{"formula": "Cu2Hg3S4", "sg": "Pbcn", "xc": "r2SCAN+rVV10", "volume of the unit cell [Å³]": 785.2, "number of formula units Z": 4}
{"formula": "In2Al3As5", "sg": "Imm2", "xc": "PBEsol", "volume of the unit cell [Å³]": 495.5, "number of formula units Z": 2}
{"formula": "Zn4Te3Se", "sg": "P-43m", "xc": "PBEsol", "volume of the unit cell [Å³]": 212.2, "number of formula units Z": 1}
{"formula": "PtAcI", "sg": "P-3m1", "xc": "r2SCAN+rVV10", "volume of the unit cell [Å³]": 208.8, "number of formula units Z": 2}
{"formula": "Cu3Au-type PbPt3", "xc": "EAM (force field)", "volume of the unit cell (4 atoms) [Å³]": 75.13}
{"formula": "CuRu2La2", "sg": "Immm", "xc": "r2SCAN", "volume of the unit cell (Z = 2) [Å³]": 209.7}
{"formula": "Mn5SiB2", "sg": "I4/mcm", "xc": "r2SCAN", "volume of the unit cell [Å³]": 324.2, "number of formula units Z": 4}
{"formula": "Ba2ZrSnO6", "sg": "P4/mmm", "xc": "rigid-ion Morse (force field)", "volume of the unit cell (10 atoms) [Å³]": 144.1, "volume per atom [Å³]": 14.41}
{"formula": "CaSrSn2Se6", "sg": "Imm2", "xc": "PBEsol", "volume of the unit cell (20 atoms) [Å³]": 550.0}
{"formula": "CoTe", "sg": "P63/mmc", "xc": "r2SCAN", "volume of the unit cell (4 atoms) [Å³]": 68.84}
{"formula": "SnMgLi2Se3S", "sg": "P1", "xc": "optB88-vdW", "volume of the unit cell [Å³]": 204.3, "number of formula units Z": 1}
{"formula": "calcium subnitride (Ca2N)", "sg": "R-3m", "xc": "r2SCAN", "volume of the unit cell (hexagonal axes) [Å³]": 215.6, "number of formula units Z": 3, "volume per atom [Å³]": 23.95}